Q: What does r2SCAN+rVV10 give for BiBa2 in I4/mmm, no. 139?
A: The flat-surface solar absorptance is 66 %, the plasmonic FOM (−Re ε/Im ε) at 633 nm is 0.00 and the reflectivity at 633 nm is 37 %.

Task: estimate the PET-OMAD-S+D3(BJ) (machine-learned potential) result for a 2D sheet of ScSbSe2Te in R3m, no. 160 (number of layers: 3).
Answer: cleaving energy 1.0 J/m^2

Q: What does PET-OMat, quasi-harmonic to first order (on a structure that the potential relaxed and DFT didn't) give for LiHoThMg in F-43m?
A: The orientationally averaged coefficient of linear thermal expansion α at 300 K from a machine-learned interatomic potential is 13.5 ×10⁻⁶ K⁻¹, the average coefficient of linear thermal expansion between 300 and 1000 K from a machine-learned interatomic potential is 14.1 ×10⁻⁶ K⁻¹, the average Grüneisen parameter at 300 K from a machine-learning potential is 1.12, the α_a(300 K) from a machine-learned interatomic potential is 13.5 ×10⁻⁶ K⁻¹, the linear thermal expansion coefficient along the b axis at 300 K from a machine-learned potential is 13.5 ×10⁻⁶ K⁻¹ and the MLIP-predicted c-axis CTE at 300 K is 13.5 ×10⁻⁶ K⁻¹.

Q: What does PBE give for the (10-11) surface plane of PtAs2 (platinum diarsenide) in P-3m1, no. 164 (15.7 Å slab)?
A: The DOS near E_F (about ±0.2 eV) is 0.476 states/eV per atom.